First-principles data

Task: estimate the PET-OMAD, anharmonic (SCPH), at 300 K, on a structure that the potential relaxed and DFT didn't result for Sr3AlO4F in I4/mcm (temperature: 300).
Answer: volume at 300 K by SCPH in a learned potential 14.19 Å³ per atom and vibrational entropy at 300 K by SCPH in a learned potential 219.6 J/(mol K)

Task: estimate the r2SCAN, harmonic result for Zn₂InSbO₆ in R3, rhombohedral.
Answer: vibrational entropy at 298 K by r2SCAN 203 J/(mol K), highest phonon at Γ without the LO shift by r2SCAN 701 cm⁻¹, most imaginary phonon (negative, or 0 if there is none) by r2SCAN 0 cm⁻¹, lowest optical phonon at Γ (negative if imaginary) by r2SCAN 106 cm⁻¹, mean phonon frequency by r2SCAN 344 cm⁻¹ and zero-point energy by r2SCAN 63.9 meV per atom

Task: estimate the r2SCAN+rVV10 result for Y₇P₃ in P6₃mc, hexagonal.
Answer: energy above hull 79 meV/atom, cohesive energy 5.16 eV/atom, states at Fermi level 0.68 per eV per atom, unenhanced Sommerfeld coefficient 16.0 mJ/(mol K²) and density 4.72 g/cm³

Q: What does DFT (r2SCAN) give for La₃Si in Cmcm, orthorhombic?
A: The cohesive energy is 4.57 eV/atom, the states at Fermi level is 0.65 per eV per atom, the unenhanced Sommerfeld coefficient is 6.16 mJ/(mol K²) and the density is 5.63 g/cm³.

Task: estimate the DFT (r2SCAN) result for SrPdCu₄ in P-6m2, hexagonal.
Answer: energy above hull 10 meV/atom, cohesive energy 3.77 eV/atom, states at Fermi level 0.27 per eV per atom, unenhanced Sommerfeld coefficient 3.84 mJ/(mol K²) and density 7.66 g/cm³

Task: estimate the DFT (r2SCAN) result for Cu₄₆Zr₄₆Al₈ amorphous alloy (remark: a learned potential made the glass).
Answer: vibrational entropy at 300 K 4.32 k_B per atom and zero-point energy 28.7 meV/atom

Q: What does PBEsol+DMFT give for ReCoGe in P-62m, hexagonal?
A: The electronic heat capacity coefficient γ is 8.802 mJ/(mol K²).

Task: estimate the r2SCAN+U result for FePdPt2O6 in Cmmm.
Answer: vibrational entropy (50 K) 10 J/(mol K), vibrational entropy (100 K) 41 J/(mol K), vibrational entropy (200 K) 112 J/(mol K), vibrational entropy (298 K) 176 J/(mol K), vibrational entropy (600 K) 322 J/(mol K) and vibrational entropy (1000 K) 442 J/(mol K)